DFT results

According to r2SCAN+U, the (111) facet of AlVW$_{2}$O$_{8}$ (aluminum vanadium tungsten oxide) [P2/c, no. 13] (terminated by 2 O over 2 O and 2 O) has an on-site magnetic moment μ of the outermost V atoms of 1.56 Bohr magnetons and an on-site magnetic moment μ of the outermost W atoms of 0.38 Bohr magnetons. According to PET-OMat-S (machine-learned potential), NbVPt2 [P4/mmm] (remark: without LO-TO splitting) has a highest Γ-point phonon frequency of 281 cm⁻¹. At the DFT-r2SCAN level, AlZr$_{2}$Au$_{3}$ intermetallic [P4/mmm, no. 123] shows a ΔH$_{f}$ of -0.52 eV atom⁻¹. According to r2SCAN+rVV10, NiVSe$_{4}$ (nickel vanadium selenide) [Cm, no. 8] (remark: metallic, and in good metals electrons carry most of the heat) has a Pugh's ductility index (B/G) of 2.26, a longitudinal speed of sound of 3.32 km/s, a shear-wave speed c$_{s}$ of 1.75 km/s, a mean sound velocity v$_{m}$ of 1.96 km/s, a θ$_{D}$ of 216 K and a minimum phonon thermal conductivity of 0.52 W/mK. At the r2SCAN+rVV10 level, C$_{22}$H$_{17}$P [P2$_{1}$, no. 4] shows a minimum carbon–hydrogen bond distance d$_{min}$ of 1.08 Å, a C–C nearest-neighbor distance of 1.37 Å and a minimum carbon–phosphorus bond distance d$_{min}$ of 1.81 Å. At the r2SCAN+rVV10 level, CoV$_{2}$S$_{6}$ (cobalt vanadium sulfide) [C2/m, no. 12] (absolute temperature 600 K) shows a frequency below which phonons contribute 50% of κ$_{L}$ in 100 nm grains of 88 cm⁻¹ and a frequency below which phonons contribute 90% of κ$_{L}$ in 100 nm grains of 219 cm⁻¹. At the DFT-r2SCAN level, neutral V$_{\mathrm{Hf}}$ (site 2 of 2) in AsHf$_{4}$N$_{2}$Sn [P-6m2, no. 187] (32-atom host supercell, chemical potentials taken from the elemental phases) (remark: doubtful) shows a defect formation enthalpy ΔH$_{f}$ of 1.58 eV. At the DFT-HSE06 level, the (010) surface of InGa4AsSb4 [Cm] (8.6 Å film) shows a computed E$_{g}$^dir of 1.443 eV. At the HSE06 with spin–orbit coupling level, conduction-band electrons in BClN$_{2}$Sr$_{2}$ [Pnma, no. 62] shows a Seebeck coefficient (1e+18 cm⁻³ doping, 900 K) of -526 μV/K, a Seebeck coefficient (1e+19 cm⁻³ doping, 900 K) of -330 μV/K and a Seebeck coefficient (1e+20 cm⁻³ doping, 900 K) of -150 μV/K. At the r2SCAN with HSE06 band edges level, interstitial H in Y2WO6 [P212121] shows a zero-phonon line for hole capture in charge state 0 of 4.10 eV, a Franck–Condon relaxation energy on hole trapping by the 0 charge state of 0.95 eV, a ⟨ħω⟩ (h⁺ capture, initial q = 0) of 80 meV, a lower-bound estimate of the Huang–Rhys parameter S for hole trapping in charge state 0 of 11.8, a classical hole capture barrier (q = 0) of 2.61 eV and an emission peak energy for radiative hole capture in charge state 0 of 3.15 eV. According to DFT-r2SCAN, YAgHgCd intermetallic [F-43m, no. 216] has an intraband plasma frequency of 5.23 eV, an RMS Fermi velocity of 7.78 ×10⁵ m/s and a product of electrical resistivity ρ and carrier mean free path λ of 14.6 ×10⁻¹⁶ Ω m². At the r2SCAN+rVV10 level, monolayer GaS on Ti(0001) (remark: the sheet didn't stay whole) shows a work of separation without relaxation of 6.83 J m⁻², a vertical distance between the monolayer and the surface of 1.70 Å, a contact work function of 4.54 eV and a ΔE$_{vac}$ on adding the sheet of 0.710 eV. According to DFT-r2SCAN, Zr$_{2}$CoNi intermetallic [Amm2, no. 38] has a modulus of rigidity (G) of 31 GPa and a Young's modulus E of 87 GPa. According to DFT-HSE06, In migration by the vacancy mechanism in HfO2 (polar orthorhombic, on Hf's site, paired with a vacancy of Hf, charge -5) (remark: The guest and the vacancy have formal charges of one sign, so they may repel, and be kept together only by the definition; The r2SCAN search in 96 sites also met a path whose top is at only about 2.2 eV; this method missed its lab check) has a migration energy barrier E$_{m}$ within the (0 1 0) plane of 2.77 eV. According to DFT-r2SCAN, Zr$_{8}$N$_{7}$ (zirconium nitride) [C2/m, no. 12] has a middle principal plasma frequency normalised by the highest of 0.96, a planar-surface α$_{s}$ of 29 %, a visible light transmission (VLT) at 200 nm film thickness of 0.00 %, a −ε$_{1}$/ε$_{2}$ at 555 nm of 1.14, a R(555 nm) of 71 % and a 555 nm reflectivity contrast between light polarizations of 2 points. At the r2SCAN with HSE06 band edges level, interstitial Al in Al2O3 [Pbcn] (remark: further charges may be stable) shows a zero-phonon line for hole capture in charge state +2 of 4.77 eV, a Franck–Condon relaxation energy on hole trapping by the +2 charge state of 2.10 eV, a ⟨ħω⟩ (h⁺ capture, initial q = +2) of 67 meV, a lower-bound estimate of the Huang–Rhys parameter S for hole trapping in charge state +2 of 31.2, a classical hole capture barrier (q = +2) of 0.85 eV and an emission peak energy for radiative hole capture in charge state +2 of 2.67 eV.